DFT results

compound, symmetry, functional, result
AlTeS3, P2_1/c, r2SCAN+rVV10, calculated lowest direct bandgap 0.48 eV; calculated band gap including spin-orbit coupling 0.44 eV
ordered Ba0.5Sr0.5AgP, P-3m1, HSE06 hybrid DFT, calculated lowest direct bandgap 1.08 eV; calculated band gap including spin-orbit coupling 0.71 eV
Sr2CaBi2, Ibam, HSE06 hybrid DFT, "calculated lowest direct bandgap 1.13 eV; calculated band gap including spin-orbit coupling 0.58 eV; calculated direct gap E_g,dir with spin-orbit coupling included 0.80 eV"
MnSnO4, I-4m2, HSE06 hybrid DFT, calculated lowest direct bandgap 1.14 eV
Lu2Pd3S6, Im-3m, HSE06 hybrid DFT, calculated lowest direct bandgap 2.54 eV
CaIn2Te4, P4/nbm, HSE06 hybrid DFT, calculated lowest direct bandgap 1.32 eV
Ga2SbS4, I4/m, r2SCAN+rVV10, calculated lowest direct bandgap 1.26 eV; calculated band gap including spin-orbit coupling 1.22 eV
Sc2Te2S, Ibca, r2SCAN+rVV10, calculated lowest direct bandgap 0.77 eV
pyrochlore Hg2Ni2OF6, -, HSE06 hybrid DFT, calculated lowest direct bandgap 2.04 eV
C14H10Cu2N6O, Pc, HSE06 hybrid DFT, calculated lowest direct bandgap 2.20 eV; calculated band gap including spin-orbit coupling 2.15 eV
Bi2CuInSe5, Cmc21, HSE06 hybrid DFT, "calculated lowest direct bandgap 0.88 eV; calculated band gap including spin-orbit coupling 0.59 eV; calculated direct gap E_g,dir with spin-orbit coupling included 0.59 eV"
GdAgO2, P63/mmc, HSE06 hybrid DFT, calculated lowest direct bandgap 3.85 eV